DFT results

r2SCAN predicts that CaMn2Si2 (space group I4/mmm) has an atomic volume of 17.6 Å^3/atom.

PBE gives Cs2 Hf1 Se3 (space group Cmcm) an atomic volume of 38.5 Å^3/atom.